Compound, Space group, Case, Functional, Remark, Result
Ga8Ni4Sr, "I4/mmm, tetragonal", -, DFT-r2SCAN, -, n(Ni 3d) per atom summed over filled states 8.9; DOS-weighted average of E − E_F over occupied Ni 3d states -2.08 eV; n(Ga 4s) per atom summed over filled states 1.1; DOS-weighted average of E − E_F over occupied Ga 4s states -6.88 eV; n(Ga 4p) per atom summed over filled states 2.3; DOS-weighted average of E − E_F over occupied Ga 4p states -4.13 eV
AgCuAl2O4, P-6m2, "Cu on Al's site, in the growth that favours it most", r2SCAN with HSE06 band edges, further charges may be stable, formation energy at the VBM for charge state -1 1.74 eV; formation energy at the VBM for charge state -2 4.46 eV
HfTaN3, Pnma, -, DFT-r2SCAN, -, volume 10 Å³/atom
NiSbAs, Pmn21, -, DFT-r2SCAN, -, bulk modulus 109 GPa
Hf2N2Se, "P6_3/mmc, hexagonal", -, DFT-PBEsol, -, lowest ω_opt(Γ) (< 0 if imaginary) 53.66 cm^-1; average high-frequency dielectric constant 9.710; mean κ_lat (T = 300 K) 17.91 W/(m K); basal-plane (⊥ c) lattice thermal conductivity at room temperature 22.04 W/(m K); κ_L along the c axis at room temperature 9.642 W/(m K); lattice thermal conductivity (κ_xx + κ_yy + κ_zz)/3 at room temperature with one isotope per element 19.56 W/(m K)
ThCr2Si2-type Co2PrSi2, -, -, DFT-r2SCAN, -, elastic constant C11 240 GPa; elastic constant C12 50.9 GPa; elastic constant C13 89.8 GPa; elastic constant C33 173 GPa; elastic constant C44 109 GPa; elastic constant C66 96.3 GPa
YTa2Ga4, I4/mmm, -, DFT-PBEsol, -, volume 17 Å³/atom
C3H6CdO6, C2/c, -, r2SCAN+rVV10, -, convex hull distance ΔE_hull 75 meV/atom; atomization energy per atom 4.48 eV per atom; calculated density 2.70 g cm⁻³
BeCu2SiS4, "I-42m, tetragonal", -, DFT-r2SCAN, -, E_form -0.7 eV per atom
Ti9C2N4, P-3c1, -, DFT-r2SCAN, -, Bader partial charge averaged over Ti sites 1.35 e; Bader partial charge averaged over C sites -2.20 e; Bader partial charge averaged over N sites -1.93 e
Ni12Mg2Si7, "P-6, hexagonal", -, DFT-r2SCAN, -, real part of the dielectric constant at a wavelength of 633 nm -3.5; imaginary permittivity ε″ at 633 nm 19
Rh2ZnB, Cmcm, "(110) surface, 11.2 Å film", DFT-r2SCAN, -, average nearest-neighbour interatomic distance 2.203 angstrom; distance between the top and bottom atomic planes of the slab 10.17 angstrom; shortest nearest-neighbor distance 2.010 angstrom
NbNiTe5, Cmcm, -, r2SCAN+rVV10, -, bulk modulus 38 GPa
ZrHf3O, "P-1, triclinic", -, DFT-r2SCAN, -, E_form -1.2 eV per atom
Heusler GaHfCo2, -, -, DFT-r2SCAN, -, E_form -0.5 eV per atom
FeCoMg14O16, "P4/mmm, tetragonal", -, r2SCAN+U, -, Mg–O nearest-neighbor distance 2.06 angstrom; Co–O nearest-neighbor distance 2.10 angstrom; Fe–O nearest-neighbor distance 2.10 angstrom
ZnBeSe2, "P-4m2, tetragonal", -, DFT-r2SCAN, -, lowest ω_opt(Γ) (< 0 if imaginary) 104.0 cm^-1; average high-frequency dielectric constant 5.971; static refractive index n(0) averaged over directions 2.444; linear birefringence (e-ray index minus o-ray index) 0.022
PtCu2Y2Sr2BaO10, "Cm, monoclinic", -, r2SCAN+U, -, bulk modulus 116 GPa
Pa2YO6, "Immm, orthorhombic", -, DFT-r2SCAN, -, calculated energy gap 0.0 eV
Sc4As3S, "Cmmm, orthorhombic", -, DFT-HSE06, without LO-TO splitting, highest-frequency Γ mode without LO–TO splitting 294 cm^-1
rhombohedral AlF3, -, "Al vacancy defect, defect formation energy minimized over growth conditions", r2SCAN with HSE06 band edges, -, formation energy at the VBM for charge state +2 4.94 eV; formation energy at the VBM for charge state 0 7.36 eV; formation energy at the VBM for charge state -1 10.33 eV; formation energy at the VBM for charge state -2 12.98 eV; formation energy at the VBM for charge state -3 19.50 eV
CoZnGeO4, "Cmcm, orthorhombic", -, r2SCAN+U, -, convex hull distance ΔE_hull 66 meV/atom; calculated density 5.61 g cm⁻³
NZP-type SrZr4P6O24, -, "Al at the Zr position, multiplicity 6, Wyckoff letter c, fractional position 0, 0, 0.15", r2SCAN with HSE06 band edges, further charges may be stable, (-/0) level relative to the valence band maximum 1.74 eV; (-/0) level's depth below the conduction band minimum 4.67 eV
InPd2Sr, "Pnma, orthorhombic", -, DFT-r2SCAN, -, volume 23 Å³/atom